First-principles data

[r2SCAN with hybrid band edges] amorphous Hf0.8Al0.2O1.9 on monolayer WSe2 (remark: a learned potential made the glass; this method failed its lab check): electron barrier = 1.504 eV, hole barrier = 3.123 eV
[r2SCAN with HSE06 band edges] InAs (001)–YAs interface (remark: this method failed a lab check: a barrier's change between two contacts on one III–V crystal; this method failed a lab check: a barrier's change between two nitrides or other such compounds on Si or Ge): electron barrier = -0.0836 eV, hole barrier = 0.333 eV
[r2SCAN with HSE06 band edges] 4H-SiC (0001)–CoAs interface (remark: this method failed its lab check): electron barrier = 1.38 eV, hole barrier = 1.76 eV
[r2SCAN with HSE06 band edges] diamond (001)–HfPt3 interface (remark: this method failed its lab check): electron barrier = 4.30 eV, hole barrier = 1.00 eV
[r2SCAN with HSE06 band edges] AlAs (001)–NbAl3 interface (remark: this method failed its lab check): electron barrier = 0.36 eV, hole barrier = 1.63 eV
[r2SCAN+rVV10 with HSE06 band edges] monolayer MoSi2N4 on a V (110) electrode (remark: this method failed a lab check: a barrier's change between two contacts, against spectra): electron barrier = 0.0236 eV, hole barrier = 2.35 eV
[r2SCAN with HSE06 band edges] Si (001)–NiSi2 interface, with interfacial La (remark: this method failed its lab check): electron barrier = -0.06 eV, hole barrier = 1.18 eV
[r2SCAN+rVV10 with HSE06 band edges] Li (110)/ThO2 (110) (fluorite type): electron barrier = 1.57 eV
[r2SCAN+rVV10 with HSE06 band edges] NdS (100)/RbLuSe2 (10-11) interface (remark: this method failed a lab check: a barrier's change between two metals on one substrate; 4f levels left out): electron barrier = 0.106 eV, hole barrier = 2.55 eV
[r2SCAN+rVV10 with HSE06 band edges] Ta (100)/Fe2O3 (01-12) interface (remark: this method failed a lab check: a barrier's change between two metals on one substrate): electron barrier = 1.06 eV, hole barrier = 2.38 eV
[r2SCAN+rVV10 with HSE06 band edges] YSi (010)/MgCl2 (0001) interface (remark: this method failed a lab check: a barrier's change between two metals on one substrate): electron barrier = -0.03 eV, hole barrier = 7.03 eV
[r2SCAN with HSE06 band edges] GaAs (110)–NbPd3 interface (remark: this method failed its lab check): electron barrier = 0.56 eV, hole barrier = 0.66 eV
[r2SCAN with HSE06 band edges] LaPd5 on Ga2AsP(001) (remark: this method failed its lab check): electron barrier = 1.21 eV, hole barrier = 0.60 eV
[r2SCAN+rVV10 with HSE06 band edges] hexagonal Co (0001)/P (010) interface (remark: this method failed a lab check: a barrier's change between two metals on one substrate): electron barrier = 0.27 eV, hole barrier = 0.12 eV; vs experiment: Co on P (black phosphorus (phosphorene)): Schottky barrier for holes 200 meV, or 0.2 eV (few-layer flake, flat-band barrier)
[r2SCAN+rVV10 with HSE06 band edges] LaRh (001)/SrZnF4 (001) interface (remark: this method failed a lab check: a barrier's change between two metals on one substrate): electron barrier = 1.86 eV, hole barrier = 5.79 eV
[r2SCAN with HSE06 band edges] CdTe (110)–PtSi interface (remark: this method failed a lab check: a barrier's change between two contacts on one III–V crystal; this method failed a lab check: a barrier's change between two nitrides or other such compounds on Si or Ge): electron barrier = 0.204 eV, hole barrier = 1.04 eV
[r2SCAN+rVV10 with HSE06 band edges] Sc5Ge3 (10-10)/ilmenite-type CaSnO3 (01-12) interface (remark: this method failed a lab check: a barrier's change between two metals on one substrate): electron barrier = 0.49 eV, hole barrier = 4.31 eV
[r2SCAN+rVV10 with HSE06 band edges] ScNi2 (110)/CdSnAs2 (110) interface (remark: this method failed a lab check: a barrier's change between two metals on one substrate): electron barrier = -0.25 eV, hole barrier = 0.44 eV
[r2SCAN with HSE06 band edges] c-BN (110)–Ca5Au2 interface (remark: this method failed its lab check): electron barrier = 2.19 eV, hole barrier = 3.59 eV
[r2SCAN+rVV10 with HSE06 band edges] ZrW2 (111)/Mg3Sb2 (0001) interface (remark: this method failed a lab check: a barrier's change between two metals on one substrate): electron barrier = -0.03 eV, hole barrier = 0.55 eV
[r2SCAN+rVV10 with HSE06 band edges] P63/mmc AuSn(10-10) on P21/c Pb2O3(10-1) (remark: this method failed a lab check: a barrier's change between two metals on one substrate): electron barrier = 0.19 eV, hole barrier = 1.80 eV
[r2SCAN with hybrid band edges] amorphous P0.7Y0.3O2.2 on GaN (remark: a learned potential made the glass; this method failed a lab check: barrier for electrons): electron barrier = 3.871 eV
[r2SCAN with HSE06 band edges] GaN (000-1)–Ni3Sb interface (remark: this method failed its lab check): electron barrier = 1.61 eV, hole barrier = 1.54 eV
[r2SCAN+rVV10 with HSE06 band edges] P63/mmc Hf(0001) on Ia-3 Dy2O3(110) (remark: this method failed a lab check: a barrier's change between two metals on one substrate; 4f levels left out): electron barrier = 1.11 eV, hole barrier = 4.38 eV
[r2SCAN+rVV10 with HSE06 band edges] Ni (111)/Y2Si2O7 (111) (thortveitite type): electron barrier = 2.52 eV
[HSE06] Al_Ge at the NiGe(101)/Ge(111) interface, 1.79×10¹⁴/cm² (remark: an idealized interface; the same calculation in r2SCAN failed its lab check): electron barrier = 0.51 eV, hole barrier = 0.24 eV
[r2SCAN with HSE06 band edges] Ge (110)–TiSb interface (remark: this method failed its lab check): electron barrier = 0.53 eV
[r2SCAN with hybrid band edges] a-Zr0.8Ba0.2O1.8/GaN (remark: a learned potential made the glass; this method failed a lab check: barrier for electrons): electron barrier = 1.962 eV
[r2SCAN with HSE06 band edges] Cu on CdTe(001) (remark: this method failed a lab check: a barrier's change between two contacts on one III–V crystal; this method failed a lab check: a barrier's change between two nitrides or other such compounds on Si or Ge): electron barrier = 0.274 eV, hole barrier = 0.969 eV; vs experiment: Cu on CdTe: Schottky barrier for electrons 0.82 eV (300 K, n-type, highest reported value), Schottky barrier for holes 0.95 eV
[r2SCAN+rVV10 with HSE06 band edges] monolayer PdS2 on ZrTe2 (remark: this method failed a lab check: a barrier's change between two contacts, against spectra): electron barrier = 0.989 eV, hole barrier = 1.248 eV
[r2SCAN with HSE06 band edges] 3C-SiC (001)–PtSn interface (remark: this method failed its lab check): electron barrier = 0.63 eV, hole barrier = 1.59 eV
[r2SCAN+rVV10 with HSE06 band edges] Yb3Si5 (10-10)/hexagonal CdS (10-10) interface (remark: this method failed a lab check: a barrier's change between two metals on one substrate): electron barrier = 0.909 eV, hole barrier = 1.28 eV